First-principles data

K2NiO2 (I4/mmm)
functional: r2SCAN+rVV10
magnetic moment: 0.00 μB/formula unit

rhombohedral P4S10 (phosphorus pentasulfide) (R-3)
functional: r2SCAN+D4
total magnetic moment per formula unit: 0.00 μB

cubic Cu7Co (Fm-3m)
functional: HISS
remark: not the ground state
magnetic moment: 2.06 μB per formula unit

Y3Bi5O12 (I213)
functional: r2SCAN+U
total spin moment per formula unit: 0.00 μB

orthorhombic Ba2SiSe3F2 (Pnma)
functional: DFT-r2SCAN
total magnetic moment: 0.00 μB per formula unit

tetragonal Sr5Au2Zn (I4/mcm)
functional: DFT-r2SCAN
total spin moment: 0.07 μB per formula unit

tetragonal MnZn4Cd2 (I4/mmm)
functional: DFT-PBEsol
remark: not the ground state
net moment: 0.23 μB/formula unit

orthorhombic YCrO3 (yttrium chromite) (Pnma)
functional: PBE+U
remark: not the ground state
total spin moment per formula unit: 3.0 μB

cubic Sr3Y2Mo3O6N6 (Ia-3)
functional: DFT-r2SCAN
net moment per formula unit: 0.00 μB

tetragonal Ag2MgSiO4 (I-4)
functional: DFT-HSE06
net moment: 0.00 μB/formula unit

tetragonal AgTaSi2O7 (P4bm)
functional: DFT-r2SCAN
net magnetic moment: 0.00 μB per formula unit

tetragonal Ta3Pd2 (I4/mmm)
functional: DFT-PBEsol
magnetic moment: 0.00 μB/formula unit

LaNi6Si4 (P-6m2)
functional: DFT-r2SCAN
total magnetic moment: 0.00 μB/formula unit

orthorhombic ZnHfN2 (Pna2_1)
functional: DFT-r2SCAN
net magnetic moment: 0.00 μB/formula unit

rhombohedral YUS2 (R-3m)
functional: DFT-r2SCAN
magnetic moment per formula unit: 2.94 μB

monoclinic Na3Ni2CoO6 (C2/m)
functional: DFT-r2SCAN
remark: the magnetic order is undecided
total magnetic moment: 2.00 μB per formula unit